formula	space group	functional	remark	result
LiGeTaO5	Pnma	SevenNet-l3i5 (machine-learned potential)	-	unit-cell volume (32 atoms) 403.9 Å³
monoclinic Ag₂HgS₃SeSn	Cm	AM05	-	volume of the conventional unit cell 400.1 Å³; number of formula units Z 2
rhombohedral Al₂CCl₂	R3̄m	optB86b-vdW	-	unit cell volume (hexagonal axes) 255.6 Å³; number of formula units Z 3; volume per atom 17.04 Å³
tetragonal Nb₂Ru₃Ti	P4/mmm	HSE12s	-	cell volume V (6 atoms) 89.85 Å³
alpha-tin(II) sulfide	-	r2SCAN meta-GGA	-	unit-cell volume (Z = 4) 204.2 Å³
trigonal SSe₇TiZr₃	P3m1	r2SCAN+D3(BJ)	-	conventional cell volume 291.3 Å³; number of formula units Z 1; volume per atom 24.27 Å³
PbSrZr2O6	P4/mmm	PET-OMat-S (machine-learned potential)	-	volume of the unit cell 146.1 Å³; number of atoms in the cell 10
monoclinic C₁₀H₈As₃O₆Nb	C2	HSE06+D3	-	cell volume V 792.8 Å³; number of formula units Z 2; volume per atom 14.16 Å³
orthorhombic Mg₂NiO₃	Immm	PBE0-1/3	-	volume of the unit cell (Z = 2) 109.3 Å³; volume per atom 9.106 Å³
trigonal ordered In₀.₅Al₀.₅AsN₂	P3m1	DFT (PBE)	-	conventional cell volume 112.6 Å³; number of atoms in the cell 8
rhombohedral copper gallium oxide (CuGaO₂)	R3m	SevenNet-l3i5 (machine-learned potential)	-	unit cell volume (hexagonal axes, Z = 3) 148.6 Å³; volume per atom 12.39 Å³
trigonal CrMoN₂	P3̄m1	DFT (PBEsol)	-	conventional cell volume (Z = 1) 35.47 Å³
tetragonal AlSi₂	P4/mmm	rev-vdW-DF2	-	volume of the conventional unit cell (3 atoms) 47.78 Å³; volume per atom 15.93 Å³
tetragonal Hf₂Ir	I4/mcm	DFT (PBEsol)	-	cell volume V (12 atoms) 231.4 Å³; volume per atom 19.29 Å³
cubic PdSiTe	P2₁3	r2SCAN meta-GGA	-	cell volume 241.1 Å³; number of atoms in the cell 12
cubic Ag₃Bi	Pm3̄m	DFT (PBE)	-	unit-cell volume 84.16 Å³; number of atoms in the cell 4; volume per atom 21.04 Å³
tetragonal copper(I) tetrabromoaluminate (CuAlBr₄)	I4̄	DFT (PBEsol)	-	unit-cell volume 344.1 Å³; number of formula units Z 2; volume per atom 28.68 Å³
tetragonal Ag₂TiV₄W	P4/nmm	r2SCAN meta-GGA	-	volume of the unit cell 241.8 Å³; number of atoms in the cell 16
trigonal aluminum potassium sulfate (KAl(SO₄)₂)	P3̄	r2SCAN meta-GGA	-	volume of the conventional unit cell (Z = 1) 154.1 Å³
cubic Co₃Fe	Pm3̄m	DFT (PBE)	-	conventional cell volume 44.48 Å³; number of formula units Z 1
Ag7Al3	C2/m	DFT (PBEsol)	-	unit cell volume 322.4 Å³; number of atoms in the cell 20
tetragonal LiRb₂Sn₄	P422	DFT (PBE)	-	unit cell volume 565.3 Å³; number of atoms in the cell 14
rhombohedral AuPd	R3̄m	HISS	-	unit-cell volume (hexagonal axes) 97.25 Å³; number of formula units Z 3; volume per atom 16.21 Å³
HfZrCl8	P2	DFT-LDA	-	volume of the conventional unit cell 244.5 Å³; number of atoms in the cell 10; volume per atom 24.45 Å³
YAuSi	Cmc21	DFT-LDA	doubtful: it relaxed to a cell whose proportions differ from the given one's by over 8%	unit cell volume 230.7 Å³; number of atoms in the cell 12; volume per atom 19.23 Å³
Pd9Ni2Au	P4/mmm	r2SCAN meta-GGA	doubtful	unit cell volume 176.3 Å³; number of atoms in the cell 12
hexagonal CoMg₇Zn	P6̄	r2SCAN meta-GGA	-	unit cell volume 172.9 Å³; number of formula units Z 1
monoclinic AsBiCs₂Ga₂O	Cm	DFT-LDA	-	volume of the conventional unit cell (14 atoms) 384.2 Å³
triclinic Bi₁₆NbO₄₈Sc₁₅	P1	r2SCAN meta-GGA	-	cell volume V (Z = 1) 1106 Å³
LiBa2Mg2Sb3	P63/mmc	r2SCAN+rVV10	-	conventional cell volume (Z = 2) 510.9 Å³
tetragonal Ag₂Cu₂Zn	I4/mmm	optB86b-vdW	-	unit cell volume 142.9 Å³; number of atoms in the cell 10
Li2MgGeS4	I-4	HSE06 hybrid DFT	-	unit-cell volume 333.7 Å³; number of formula units Z 2